First-principles data

| Formula | Space group | System | Functional | Remark | Result |
|---|---|---|---|---|---|
| Br5 F11 Pt4 | No. 1 | (100) facet | HSE06, as a correction to r2SCAN+rVV10 | from the mean of two unlike faces | surface ionisation energy by HSE06 9.04 eV; surface electron affinity by HSE06 6.54 eV |
| PbGe4O10 | Pnnm | (102) surface | HSE06, as a correction to r2SCAN+rVV10 | about 0.4 eV less on a face of like energy | surface ionisation energy by HSE06 9.05 eV; surface electron affinity by HSE06 at the most stable face 6.65 eV |
| Cu1 In3 P2 Te2 | No. 115 | (001) facet | HSE06, as a correction to r2SCAN+rVV10 | - | surface ionisation energy by HSE06 5.06 eV; surface electron affinity by HSE06 at the most stable face 4.08 eV |